First-principles data

Calculations on InBi3O7 in C2221, No. 20 with r²SCAN yield a V_zz at the In nucleus of 7.70 ×10²¹ V/m², a (V_xx − V_yy)/V_zz at the In site of 0.63, a magnitude of e²qQ/h at the In site of 144 MHz and a highest nuclear quadrupole resonance frequency of indium of 23.2 MHz.
Calculations on Ga2MoO4(SeO3)2 in Pnma with r²SCAN yield a V_zz at the Ga nucleus of 3.16 ×10²¹ V/m², a (V_xx − V_yy)/V_zz at the Ga site of 0.66, a magnitude of e²qQ/h at the Ga site of 13.1 MHz, a highest nuclear quadrupole resonance frequency of gallium of 6.99 MHz, a V_zz at the Mo nucleus of -10.7 ×10²¹ V/m² and a (V_xx − V_yy)/V_zz at the Mo site of 0.66.
Calculations on RuV2Si in Ama2, No. 40 with r²SCAN yield a V_zz at the Ru nucleus of 6.82 ×10²¹ V/m², a (V_xx − V_yy)/V_zz at the Ru site of 0.20, a magnitude of e²qQ/h at the Ru site of 75.9 MHz, a highest nuclear quadrupole resonance frequency of ruthenium of 22.6 MHz, a V_zz at the Si nucleus of 0.91 ×10²¹ V/m² and a (V_xx − V_yy)/V_zz at the Si site of 0.35.
With r²SCAN, we obtain for Al4Ni5Ti in P4/mmm, No. 123 a V_zz at the Ti nucleus of 0.25 ×10²¹ V/m², a (V_xx − V_yy)/V_zz at the Ti site of 0.00, a magnitude of e²qQ/h at the Ti site of 1.49 MHz and a highest nuclear quadrupole resonance frequency of titanium of 0.319 MHz.
Calculations on W2MnYO8 in P-1, No. 2 with r2SCAN+U yield a V_zz at the Y nucleus of -4.63 ×10²¹ V/m², a (V_xx − V_yy)/V_zz at the Y site of 0.90, a V_zz at the Mn nucleus of 3.91 ×10²¹ V/m², a (V_xx − V_yy)/V_zz at the Mn site of 0.83, a magnitude of e²qQ/h at the Mn site of 31.2 MHz and a highest nuclear quadrupole resonance frequency of manganese of 8.48 MHz.
With r²SCAN, we obtain for Ru4EuB4 in I41/acd, No. 142 a V_zz at the Ru nucleus of -5.90 ×10²¹ V/m², a (V_xx − V_yy)/V_zz at the Ru site of 0.49, a magnitude of e²qQ/h at the Ru site of 65.6 MHz, a highest nuclear quadrupole resonance frequency of ruthenium of 18.9 MHz, a V_zz at the B nucleus of 0.39 ×10²¹ V/m² and a (V_xx − V_yy)/V_zz at the B site of 0.78.
With r²SCAN, we obtain for Sn4AuPd3Y2 in P-4m2, No. 115 a V_zz at the Y nucleus of 2.90 ×10²¹ V/m² and a (V_xx − V_yy)/V_zz at the Y site of 0.26.
With r2SCAN+rVV10, we obtain for AcTlTe2 in R-3m, No. 166 a V_zz at the Tl nucleus of -1.39 ×10²¹ V/m², a (V_xx − V_yy)/V_zz at the Tl site of 0.00, a V_zz at the Ac nucleus of 3.15 ×10²¹ V/m², a (V_xx − V_yy)/V_zz at the Ac site of 0.00, a V_zz at the Te nucleus of 2.21 ×10²¹ V/m² and a (V_xx − V_yy)/V_zz at the Te site of 0.00.
With r²SCAN, we obtain for In7CuSr2 in P-4m2, No. 115 a V_zz at the Sr nucleus of 1.84 ×10²¹ V/m², a (V_xx − V_yy)/V_zz at the Sr site of 0.94, a magnitude of e²qQ/h at the Sr site of 13.6 MHz, a highest nuclear quadrupole resonance frequency of strontium of 2.09 MHz, a V_zz at the Cu nucleus of -1.86 ×10²¹ V/m² and a (V_xx − V_yy)/V_zz at the Cu site of 0.00.
With r²SCAN, we obtain for ordered Mg1.5Zn4.5Ag in Immm, No. 71 a V_zz at the Ag nucleus of 5.25 ×10²¹ V/m² and a (V_xx − V_yy)/V_zz at the Ag site of 0.18.
Calculations on ScNi2BiO6 in R3, No. 146 with r2SCAN+U yield a V_zz at the Bi nucleus of 7.09 ×10²¹ V/m², a (V_xx − V_yy)/V_zz at the Bi site of 0.00, a magnitude of e²qQ/h at the Bi site of 72.4 MHz, a highest nuclear quadrupole resonance frequency of bismuth of 12.1 MHz, a V_zz at the Sc nucleus of 1.76 ×10²¹ V/m² and a (V_xx − V_yy)/V_zz at the Sc site of 0.00.
Calculations on TaNb2Au in Cmmm with r²SCAN yield a V_zz at the Ta nucleus of 1.94 ×10²¹ V/m², a magnitude of e²qQ/h at the Ta site of 149 MHz, a highest nuclear quadrupole resonance frequency of tantalum of 31.8 MHz, a V_zz at the Nb nucleus of 5.17 ×10²¹ V/m² and a (V_xx − V_yy)/V_zz at the Nb site of 0.14.
With r²SCAN, we obtain for Co3FeS8 in R-3 a V_zz at the Co nucleus of -2.14 ×10²¹ V/m², a (V_xx − V_yy)/V_zz at the Co site of 0.15, a magnitude of e²qQ/h at the Co site of 21.7 MHz, a highest nuclear quadrupole resonance frequency of cobalt of 4.64 MHz, a V_zz at the Fe nucleus of -1.84 ×10²¹ V/m² and a (V_xx − V_yy)/V_zz at the Fe site of 0.00.
With r²SCAN, we obtain for Pt5Ni in C2/m, No. 12 a V_zz at the Ni nucleus of 2.52 ×10²¹ V/m², a (V_xx − V_yy)/V_zz at the Ni site of 0.10, a magnitude of e²qQ/h at the Ni site of 9.87 MHz and a highest nuclear quadrupole resonance frequency of nickel of 4.94 MHz.
Calculations on Ni3Se8 in R-3 with r²SCAN yield a V_zz at the Ni nucleus of 1.70 ×10²¹ V/m², a (V_xx − V_yy)/V_zz at the Ni site of 0.47, a magnitude of e²qQ/h at the Ni site of 6.64 MHz and a highest nuclear quadrupole resonance frequency of nickel of 3.44 MHz.
Calculations on Al3Hf4Y2C3 in C2/c, No. 15 with r²SCAN yield a V_zz at the Y nucleus of 5.00 ×10²¹ V/m² and a (V_xx − V_yy)/V_zz at the Y site of 0.19.